According to DFT-r2SCAN, Ho2CuS2O14Te2 [P-1] (at 600 K) has a lattice thermal conductivity of 1.3 W m⁻¹ K⁻¹, a lattice thermal conductivity κ_pure of isotopically pure material of 1.3 W m⁻¹ K⁻¹, a polycrystalline lattice thermal conductivity (100 nm grain size) of 1.2 W m⁻¹ K⁻¹, a lattice thermal diffusivity of 0.47 mm²/s, a volumetric heat capacity at constant volume of 2.79 MJ/(m³ K) and a heat-capacity-weighted anharmonic phonon linewidth as a percentage of frequency of 5.7.
At the r2SCAN with spin–orbit coupling level, holes in the valence band of SrBa2B6O12 [R-3c] shows a peak τ-scaled power factor σS²/τ at 300 K of 15 ×10¹⁰ W/(m K² s), a peak τ-scaled power factor σS²/τ at 600 K of 16 ×10¹⁰ W/(m K² s) and a peak τ-scaled power factor σS²/τ at 900 K of 15 ×10¹⁰ W/(m K² s).
At the DFT-r2SCAN level, InAu6Cu [Amm2] shows a resistivity–mean free path product along the worst axis of 11.5 ×10⁻¹⁶ Ω m².
At the DFT-r2SCAN level, ScAg6F12 [R-3] shows a total magnetic moment per atom of 0.16 μ_B/atom.
At the r2SCAN+rVV10 level, NbBO4(110) deposited on SrSb2O6(11-20) shows a work of separation per unit area of 1.65 J m-2, a shortest distance across the interface of 1.88 Å and an interface dipole Δ of 1.10 eV.
At the DFT-r2SCAN level, YKP4O12 [P2_1] (remark: signs depend on the cell's orientation) shows a Pockels tensor component r43 (electronic part) of -0.15 pm/V, a Pockels tensor component r32 (electronic part) of -0.15 pm/V, a Pockels tensor component r22 (electronic part) of 0.17 pm/V, a Pockels tensor component r41 (electronic part) of 0.06 pm/V, a Pockels tensor component r12 (electronic part) of -0.06 pm/V and a Pockels tensor component r52 (electronic part) of 0.06 pm/V.
At the DFT-r2SCAN level, Ru10Nb3Zr3B4 [Amm2] shows a volume per atom of 13.7 Å³ per atom.
According to DFT-r2SCAN, Ir4TaMg3 [P4/mmm] has an rms group velocity of electrons at the Fermi energy of 8.33 10⁵ m/s, a plasma frequency along the a axis of 4.84 eV, a plasma energy along the b direction of 4.84 eV and a Drude plasma frequency for E ∥ c of 5.85 eV.
According to DFT-PBEsol, ZnAg2GeS2Te2 [Fmm2] (remark: without LO-TO splitting) has a maximum zone-center phonon frequency (no LO-TO splitting) of 300 1/cm.
According to r2SCAN+rVV10 shifted to the HSE06 gap, AgSb2F12 [P-1] has a refractive index at 589 nm at 38° to the c axis of 1.49, a refractive index for 589 nm light polarised at an angle of 35° to the a-axis of 1.58 and a principal refractive index at 589 nm (44° from b) of 1.60.
According to DFT-r2SCAN, Zr3Ni3Sb4 [I-43d] (at 300 K) has a third- to second-order force ratio F3/F2 in percent at classical thermal displacements of 16, a percentage contribution of four-phonon processes to the scattering of heat-carrying phonons of 5 and a tunnelling contribution as a percentage of thermal conductivity of 8.
According to AM05, a neutral Li interstitial in CsRbTeF6 [P3] (27-atom cell, from the pure elements) (remark: doubtful: it includes the strain energy of another functional's geometry) has an E_f of -1.00 eV.